First-principles data

Within r2SCAN+rVV10, La₃InTe₆ [Cmc2₁, orthorhombic] is found to have a shear modulus of 17.8 GPa, an E of 46.3 GPa, a Poisson's ratio ν of 0.30, a density ρ of 5.88 g/cm3, a bulk modulus under hydrostatic loading of 39.1 GPa and a universal anisotropy index A^U of 0.19.

Within r2SCAN meta-GGA, AgGa3As2S2 [P-4m2] is found to have a conduction-band effective mass of 0.10 m₀.

K₄CrO₄(NO₃)₂ [P2₁/c, monoclinic] was studied in r2SCAN meta-GGA, where its average QTAIM atomic volume of K equals 19.3 Å3, its average QTAIM atomic volume of Cr equals 7.2 Å3, its average QTAIM atomic volume of N equals 5.7 Å3 and its average QTAIM atomic volume of O equals 16.5 Å3.

Within HSE06 hybrid DFT, AgCuAl₂S₄ [I4̄2m, tetragonal] (biaxially strained by +0.5% in the (001) plane) is found to have a theoretical lowest direct bandgap of 2.598 eV, a reciprocal of the direction-averaged inverse hole effective mass of 0.649 m₀, a strain energy of 0.239 meV/atom and a mean biaxial stress (tension positive) of 0.467 GPa.